When SnHfSe2Te2 (C2/m, no. 12) ((100) in-plane biaxial strain of -1%) is calculated with r2SCAN+D3(BJ) (remark: doubtful: it relaxed to a cell whose proportions differ from the given one's by over 8%), the min. optical phonon freq. at Γ (imag. as negative) is 33.47 cm^-1. We ran r²SCAN on NaGa(TeO3)2 (Pbca) and found that its m_e* (DOS) is 0.62 m_0, its conduction-band effective DOS at 300 K is 1.2e+19 cm^-3, its energy separation to the next conduction band is 0.07 eV, its m_h* is 3.9 m_0, its valence band DOS mass is 5.4 m_0 and its 300 K effective density of valence-band states N_V is 3.2e+20 cm^-3. We ran r2SCAN+rVV10 on KHgPdCl6 (C2) and found that its minimum palladium–chlorine bond distance d_min is 2.33 Å, its minimum mercury–chlorine bond distance d_min is 2.55 Å and its minimum potassium–chlorine bond distance d_min is 3.07 Å. We ran r²SCAN on GaZn4Ba2Si3 (P-4m2, no. 115) and found that its L* (CIELAB colour) is 75, its color coordinate a* is 1, its b* coordinate in CIELAB colour space is -6 and its C* is 6. When the point defect Se_i in Ca2SrSe3 (P-3m1, no. 164) is calculated with r2SCAN+rVV10 with HSE06 band edges, the transition level ε(1+/2+) measured from the VBM is 0.06 eV, the transition level ε(1+/2+) measured down from the CBM is 2.91 eV, the transition level ε(0/1+) measured from the VBM is 0.36 eV and the transition level ε(0/1+) measured down from the CBM is 2.61 eV. We ran PET-OMAD-S (machine-learned potential) on Cd2ZrSb (I-4m2, no. 119) and found that its heat of formation is -0.21 eV per atom. We ran r2SCAN with spin–orbit coupling on C9H8O2S (P2_1, no. 4) and found that its r2SCAN band gap with spin-orbit coupling is 3.55 eV. We ran r²SCAN on Zr5Sc4 (I4/mmm, no. 139) and found that its real permittivity ε′ at 633 nm is -5.0 and its ε_2 at 633 nm is 14. When a nearest-neighbor Ta_Hf–La_Hf pair in ordered Hf0.5Zr0.5O2 (Pc, no. 7) (long-range-ordered alloy) is calculated with HSE (remark: the host may rearrange around La_Hf–Ta_Hf(+2)), the net magnetic moment of the defect with charge +2 is 2 μB. When Bi2Ti4N (I4/mmm, no. 139) is calculated with r²SCAN, the average Bader charge of Ti is 1.18 e, the average Bader charge of Bi is -1.37 e and the average Bader charge of N is -1.98 e. We ran r2SCAN+U on MnCuNa2Cl6 (P1, no. 1) and found that its E above hull is 37 meV atom⁻¹ and its crystal density is 2.56 g/cm³. We ran r²SCAN on KAgS2O7 (P-1) and found that its electron band mass is 0.65 m_0. We ran DD-RSH-CAM on interstitial H in Y3Au3Sb4 (I-43d) and found that its transition level ε(0/1+) measured from the VBM is 0.77 eV and its transition level ε(0/1+) measured down from the CBM is 0.00 eV. When Sn5Ba (Immm, no. 71) is calculated with r²SCAN, the DOS at E_F with SOC is 0.41 per eV per atom. We ran GGA-PBEsol on ZnAg3La4 (P4/mmm, no. 123) and found that its density of states N(E) averaged over approximately E_F ± 0.2 eV is 1.019 states/eV per atom, its Hill-averaged shear modulus G_H is 16.37 GPa, its Young's modulus (Voigt–Reuss–Hill average) is 44.75 GPa, its single-crystal elastic constant C11 is 69.29 GPa, its single-crystal elastic constant C12 is 51.87 GPa and its single-crystal elastic constant C13 is 50.36 GPa. We ran r2SCAN+U on the (001) Ruddlesden–Popper Ti2Sr3O7 surface (I4/mmm, no. 139) and found that its E_vac − E_VBM is 4.04 eV. We ran rigid-ion Morse (force field) on ZrSiGe2O8 (Immm, no. 71) (under an applied pressure of 5 GPa) and found that its atomic volume is 9.9 A^3/atom. When InZn3Pd4Ba2 (P-4m2, no. 115) is calculated with r²SCAN, the Fermi-level density of states is 0.46 per eV per atom. When ZnVO3 (Cmcm) is calculated with GGA-PBEsol, the electron band mass is 1.50 m_0. We ran r²SCAN on Rb2Rh(NO3)5·H2O (P-1, no. 2) and found that its E above hull is 0.0 meV atom⁻¹, its cohesive energy (E_coh) is 3.86 eV per atom and its crystal density is 2.89 g/cm³. When PbN2I2 (C2/m, no. 12) is calculated with r2SCAN+rVV10, the Pb 6s electron count per atom (filled states) is 2.0, the band center ε_6s − E_VBM of occupied Pb states is -6.68 eV, the Pb 6p electron count per atom (filled states) is 1.6, the band center ε_6p − E_VBM of occupied Pb states is -2.85 eV, the N 2p electron count per atom (filled states) is 3.0 and the band center ε_2p − E_VBM of occupied N states is -5.34 eV. We ran r²SCAN on Te4O9 (R-3) and found that its heat of formation is -1.03 eV per atom. When Nb3Sc11O24 (P1, no. 1) is calculated with r²SCAN, the Sc 3d electron count per atom (filled states) is 1.2, the band center ε_3d − E_VBM of occupied Sc states is -2.44 eV, the Nb 4d electron count per atom (filled states) is 2.5, the band center ε_4d − E_VBM of occupied Nb states is -3.74 eV, the O 2p electron count per atom (filled states) is 4.9 and the band center ε_2p − E_VBM of occupied O states is -2.02 eV. We ran HSE on UFr2F7 (C2/c, no. 15) and found that its computed minimum direct band gap is 3.49 eV. When Cl on O's site in Bi2Pt2O7 (Fd-3m) (site 48f at 0.42 0.12 0.12, in equilibrium with the phases into which the crystal would decompose) is calculated with r2SCAN with HSE06 band edges (remark: further charges may be stable), the formation energy (charge +1, Fermi level at VBM) is 1.91 eV and the formation energy (charge 0, Fermi level at VBM) is 3.40 eV. When the point defect V_O in PZT 20/80 (Cmm2, no. 35) (Wyckoff site 2b, x = 0, y = 0.5, z = 0.89, growth conditions minimizing the defect formation energy) is calculated with r2SCAN with HSE06 band edges (remark: further charges may be stable), the formation energy with the Fermi level at midgap is 1.42 eV. We ran r2SCAN with spin–orbit coupling on p-type carriers in CdCl2-type cadmium bromide (R-3m, no. 166) and found that its maximum S²σ/τ at 300 K is 50 ×10¹⁰ W/(m K² s), its maximum S²σ/τ at 600 K is 76 ×10¹⁰ W/(m K² s) and its maximum S²σ/τ at 900 K is 83 ×10¹⁰ W/(m K² s). We ran r2SCAN+rVV10 on MgSrBaAs2 (Cmc2_1, no. 36) and found that its ratio of bulk to shear moduli (K/G) is 1.57, its compressional wave velocity is 4.18 km/s, its transverse elastic wave velocity v_t is 2.45 km/s, its average sound speed v_avg is 2.72 km/s, its Debye temperature θ_D is 260 K and its κ_min is 0.52 W m⁻¹ K⁻¹. We ran HSE on the point defect La_Sr in Sr7ZrB6O18 (R-3, no. 148) (3a site at (0, 0, 0)) (remark: further charges may be stable) and found that its transition level ε(0/1+) measured from the VBM is 5.05 eV, its transition level ε(0/1+) measured down from the CBM is 0.82 eV, its transition level ε(1−/0) measured from the VBM is 5.29 eV and its transition level ε(1−/0) measured down from the CBM is 0.58 eV. When the (110) Nb2LaO6 surface (C2/m, no. 12) (slab thickness = 11.0 Å) is calculated with GGA-PBEsol (remark: doubtful: the reference from which the result counts may be unsound), the E_surf is 0.76 J m-2. We ran HSE on RuSr2S4 (I4/mmm, no. 139) (under an applied pressure of 4 GPa) and found that its density of states N(E) averaged over approximately E_F ± 0.2 eV is 0.245 states/eV per atom. When epsilon-InAu3 (ε_[001] = -3%, uniaxial) is calculated with r²SCAN, the min. optical phonon freq. at Γ (imag. as negative) is 45.89 cm^-1.